compound	space group	method	smallest direct gap from eigenvalue self-consistent GW0 [eV]
tetragonal Al2 As1 Li1 S2	I-4m2	evGW0 from r2SCAN	3.68
NiAs-type MgS	P63/mmc	evGW0 from r2SCAN	5.70